r2SCAN run on cadmium thiogermanate in Cc, monoclinic finished: energy above the convex hull = 1 meV/atom, crystal binding energy relative to isolated atoms = 3.05 eV/atom, crystal density = 4.53 g/cm^3 [measured: density 4.67 g/cm³ (monoclinic, calculated from X-ray cell)]
r2SCAN+rVV10 run on Fr₃Pu₂Cl₈ in P1̄, triclinic finished: energy above the convex hull = 33 meV/atom, crystal density = 5.10 g/cm^3, spin-orbit-corrected formation energy per atom = -2.327 eV/atom
r2SCAN run on CuCrHfS₄ in P2/m, monoclinic finished: energy above the convex hull = 88 meV/atom, crystal binding energy relative to isolated atoms = 4.82 eV/atom, crystal density = 5.33 g/cm^3, spin-orbit-corrected formation energy per atom = -1.164 eV/atom
r2SCAN run on Lu211 in Pnma, orthorhombic finished: energy above the convex hull = 1 meV/atom, crystal binding energy relative to isolated atoms = 6.17 eV/atom, crystal density = 8.87 g/cm^3
r2SCAN+rVV10 run on Rb₂TlNpBr₆ in P2₁/c, monoclinic finished: energy above the convex hull = 44 meV/atom, crystal binding energy relative to isolated atoms = 3.55 eV/atom, crystal density = 4.81 g/cm^3, spin-orbit-corrected formation energy per atom = -1.721 eV/atom
r2SCAN+rVV10 run on C₂₀H₁₀La₂O₁₈ in P1̄, triclinic finished: energy above the convex hull = 135 meV/atom, crystal binding energy relative to isolated atoms = 5.79 eV/atom, crystal density = 2.52 g/cm^3
r2SCAN+rVV10 run on TlBiHgTe₃ in Cmcm, orthorhombic finished: energy above the convex hull = 21 meV/atom, crystal binding energy relative to isolated atoms = 2.46 eV/atom, crystal density = 8.44 g/cm^3, spin-orbit-corrected formation energy per atom = -0.209 eV/atom
r2SCAN run on Ba₅Nb₃O₃F₂₀ in P6₃/m, hexagonal finished: energy above the convex hull = 52 meV/atom, crystal binding energy relative to isolated atoms = 5.47 eV/atom, crystal density = 4.83 g/cm^3
r2SCAN+rVV10 run on Na2LiBiBr6 in R3 finished: energy above the convex hull = 15 meV/atom, crystal binding energy relative to isolated atoms = 2.91 eV/atom, crystal density = 4.11 g/cm^3, spin-orbit-corrected formation energy per atom = -1.342 eV/atom
r2SCAN run on ZGP in P4̄m2, tetragonal finished: energy above the convex hull = 28 meV/atom, crystal binding energy relative to isolated atoms = 3.29 eV/atom, crystal density = 4.18 g/cm^3 [measured: ZnGeP2 (chalcopyrite, I-42d): density 4.17 g/cm³]
r2SCAN run on monoclinic zinc diphosphide finished: energy above the convex hull = 0.0 meV/atom, crystal binding energy relative to isolated atoms = 3.08 eV/atom, crystal density = 3.59 g/cm^3 [measured: density 3.55 g/cm³ (β, monoclinic)]
r2SCAN+rVV10 run on Na₂TlAgBr₆ in R3, rhombohedral finished: energy above the convex hull = 13 meV/atom, crystal binding energy relative to isolated atoms = 2.69 eV/atom, crystal density = 4.83 g/cm^3, spin-orbit-corrected formation energy per atom = -1.017 eV/atom
r2SCAN+rVV10 run on Nb₂Te₆I in P2₁/c, monoclinic finished: energy above the convex hull = 0.0 meV/atom, crystal binding energy relative to isolated atoms = 3.79 eV/atom, crystal density = 6.37 g/cm^3, spin-orbit-corrected formation energy per atom = -0.445 eV/atom
r2SCAN+rVV10 run on ReO2Cl3 in Pnnm finished: energy above the convex hull = 2 meV/atom, crystal binding energy relative to isolated atoms = 4.11 eV/atom, crystal density = 4.38 g/cm^3, spin-orbit-corrected formation energy per atom = -1.155 eV/atom
r2SCAN+U run on Sr₄Fe₃WO₁₂ in P4/mmm, tetragonal finished: energy above the convex hull = 3 meV/atom, crystal density = 6.13 g/cm^3
r2SCAN run on Pb₂UO₅ in C2/c, monoclinic finished: energy above the convex hull = 17 meV/atom, crystal binding energy relative to isolated atoms = 5.47 eV/atom, crystal density = 9.09 g/cm^3, spin-orbit-corrected formation energy per atom = -2.260 eV/atom